Q: What does DD-r2SCANH give for C12H10Cl2CdN2O4 [P-1]?
A: The computed smallest direct gap is 5.550 eV.

Q: What does DD-r2SCANH give for GaAlTe2 [Pnma]?
A: The computed smallest direct gap is 2.056 eV.